Computed values

- BiCs₃Cl₆ in P2₁/c: r²SCAN ε∞ (r2SCAN) 2.76
- CuPN2 in I-42d: r²SCAN ε∞ (r2SCAN) 6.07
- Ca2GaTaO6 in P21/c: r²SCAN ε∞ (r2SCAN) 4.19
- CaNb2O6 in Pbcn: r²SCAN ε∞ (r2SCAN) 4.31